{"formula": "AgNi(SO4)2", "sg": "C2/m", "xc": "r²SCAN+U", "unit cell volume [Å³]": 288.7, "number of formula units Z": 2}
{"formula": "Ge1 O6 Pb1 Te1", "sg": "No. 149", "xc": "MS2", "unit cell volume (Z = 1) [Å³]": 123.0, "volume per atom [Å³]": 13.66}
{"formula": "Heusler TiFe2Sn", "sg": "No. 225", "xc": "SCAN", "unit cell volume (Z = 4) [Å³]": 214.1, "volume per atom [Å³]": 13.38}
{"formula": "Ga1 Ni5 P1", "sg": "No. 123", "xc": "PET-OMAD-S (machine-learned potential)", "unit cell volume [Å³]": 78.34, "number of atoms in the cell": 7}
{"formula": "In4 Mg1 Sc3", "sg": "No. 139", "xc": "PBEsol", "unit cell volume [Å³]": 344.0, "number of formula units Z": 2, "volume per atom [Å³]": 21.50}
{"formula": "Bi1 Ga1 Ir1 Ni1", "sg": "No. 31", "xc": "PET-OMat-S (machine-learned potential)", "unit cell volume [Å³]": 146.5, "number of atoms in the cell": 8, "volume per atom [Å³]": 18.32}
{"formula": "Cd1 Cl3 K1", "sg": "No. 62", "xc": "r2SCAN", "unit cell volume (20 atoms) [Å³]": 517.6}
{"formula": "Cd1 O1", "sg": "No. 225", "xc": "SCAN", "unit cell volume (Z = 4) [Å³]": 104.9, "volume per atom [Å³]": 13.12}
{"formula": "Gd2 Ir3 Ni1 Si4", "sg": "No. 115", "xc": "r2SCAN", "unit cell volume (10 atoms) [Å³]": 162.5}
{"formula": "Bi1 Ca1 K1", "sg": "No. 129", "xc": "r2SCAN", "unit cell volume (Z = 2) [Å³]": 245.2, "volume per atom [Å³]": 40.86}
{"formula": "Al4 Co1 Cu1 Ir2", "sg": "No. 21", "xc": "PBEsol", "unit cell volume [Å³]": 209.3, "number of formula units Z": 2}
{"formula": "O1 W1", "sg": "No. 164", "xc": "r2SCAN", "unit cell volume (Z = 2) [Å³]": 52.24}
{"formula": "Cs1 Mo1 O8 Sc1 W1", "sg": "No. 156", "xc": "PBE", "unit cell volume [Å³]": 253.0, "number of atoms in the cell": 12}
{"formula": "Ca1 In2", "sg": "No. 194", "xc": "PET-MAD-S 1.6 (machine-learned potential)", "unit cell volume (Z = 2) [Å³]": 162.3}
{"formula": "S", "sg": "No. 63", "xc": "BEEF-vdW", "unit cell volume (8 atoms) [Å³]": 228.7}
{"formula": "Al1 As3 Ga1 In1", "sg": "No. 44", "xc": "PET-OMAD-S (machine-learned potential)", "unit cell volume (12 atoms) [Å³]": 294.4}
{"formula": "ordered Sn0.75Ge0.25O2", "sg": "No. 15", "xc": "r2SCAN", "unit cell volume [Å³]": 534.7, "number of atoms in the cell": 48}
{"formula": "Sc4Hf4Hg3PbB12", "sg": "P3m1", "xc": "r2SCAN", "unit cell volume (Z = 1) [Å³]": 315.6}
{"formula": "O6 Pb1 Ru2 Sr1", "sg": "No. 121", "xc": "MACE-MPA-0 (machine-learned potential)", "unit cell volume [Å³]": 254.1, "number of formula units Z": 2}
{"formula": "Ac4OsCI2", "sg": "P-3m1", "xc": "r2SCAN", "unit cell volume [Å³]": 267.8, "number of atoms in the cell": 8}
{"formula": "Ag1 Cu2 Zn1", "sg": "No. 123", "xc": "r2SCAN", "unit cell volume [Å³]": 53.73, "number of formula units Z": 1}
{"formula": "O4 Sn3", "sg": "No. 55", "xc": "PBEsol", "unit cell volume [Å³]": 223.0, "number of atoms in the cell": 14, "volume per atom [Å³]": 15.93}
{"formula": "Au1 Ge1 Pd2", "sg": "No. 225", "xc": "WC", "unit cell volume [Å³]": 250.3, "number of atoms in the cell": 16, "volume per atom [Å³]": 15.64}
{"formula": "CuNiMnO4", "sg": "P4322", "xc": "r²SCAN+U", "unit cell volume [Å³]": 282.5, "number of atoms in the cell": 28}
{"formula": "Zr4Zn2In5", "sg": "P2/m", "xc": "PBEsol", "unit cell volume [Å³]": 222.9, "number of formula units Z": 1}
{"formula": "Ag15 Ge8 Mg8 Se32 Tl1", "sg": "No. 81", "xc": "HSE06", "unit cell volume [Å³]": 1695, "number of atoms in the cell": 64}
{"formula": "Ag4In2Sn", "sg": "R-3m", "xc": "PBEsol", "unit cell volume (hexagonal axes) [Å³]": 416.0, "number of atoms in the cell": 21, "volume per atom [Å³]": 19.81}
{"formula": "C10H8N2", "sg": "No. 14", "xc": "r²SCAN+D3(BJ)", "unit cell volume (40 atoms) [Å³]": 406.0, "volume per atom [Å³]": 10.15}
{"formula": "TiB", "sg": "Cmcm", "xc": "HSEsol+SOC", "unit cell volume [Å³]": 82.12, "number of formula units Z": 4, "volume per atom [Å³]": 10.27}
{"formula": "Hf1 O4 Si1", "sg": "No. 31", "xc": "MACE-MPA-0+D3(BJ) (machine-learned potential)", "unit cell volume (12 atoms) [Å³]": 120.7}
{"formula": "Li2 O1", "sg": "No. 225", "xc": "PBE", "unit cell volume [Å³]": 99.00, "number of atoms in the cell": 12}
{"formula": "Ag2 Ga1 Sr1 Zn1", "sg": "No. 44", "xc": "PET-OMAD-S (machine-learned potential)", "remark": "doubtful: it relaxed to a cell whose proportions differ from the given one's by over 8%", "unit cell volume [Å³]": 211.5, "number of formula units Z": 2}